Computed values

[PET-OMAD-S (machine-learned potential)] YAlN2 [P3m1]: unit cell volume = 56.39 Å³, number of formula units Z = 1, volume per atom = 14.10 Å³
[PBEsol] AuBaMg2Zn [I4mm]: unit cell volume = 247.0 Å³, number of formula units Z = 2
[r²SCAN] LiBa3LaSi2N6 [Cc]: unit cell volume (Z = 4) = 915.2 Å³
[PET-OMat-S (machine-learned potential)] Mn3S4 [Fd-3m] (remark: not the ground state): unit cell volume = 1043 Å³, number of atoms in the cell = 56
[r²SCAN] Sr3CaSc3In4GaO16 [Pm]: unit cell volume = 350.8 Å³, number of atoms in the cell = 28
[r²SCAN] Ce2Pd2Pb [P4/mbm]: unit cell volume = 243.7 Å³, number of formula units Z = 2
[r²SCAN] F7YZr [P2_1]: unit cell volume (18 atoms) = 278.6 Å³
[r²SCAN] O2Ti [Pnma]: unit cell volume = 274.6 Å³, number of formula units Z = 8
[HSE06] Zn2V3O8 [P63mc]: unit cell volume = 274.8 Å³, number of formula units Z = 2
[PBE] B2O12Rb3Ta3 [P-62m]: unit cell volume (20 atoms) = 274.6 Å³
[PBEsol] Al2N4SnZn [Pm]: unit cell volume (Z = 1) = 95.25 Å³
[r²SCAN] BrFPb [Pnma]: unit cell volume (12 atoms) = 284.0 Å³, volume per atom = 23.67 Å³
[r2SCAN+U] Cl12Cs3Pu4 [Im-3]: unit cell volume = 1408 Å³, number of atoms in the cell = 38, volume per atom = 37.05 Å³
[PET-OMAD-S (machine-learned potential)] Al2Cd2Li [P4/nmm]: unit cell volume = 209.6 Å³, number of atoms in the cell = 10, volume per atom = 20.96 Å³
[PBEsol] CoIr3 [P-6m2]: unit cell volume (Z = 1) = 53.30 Å³
[SevenNet-l3i5 (machine-learned potential)] Ca4CuO6Zn [C2/m]: unit cell volume (24 atoms) = 311.1 Å³, volume per atom = 12.96 Å³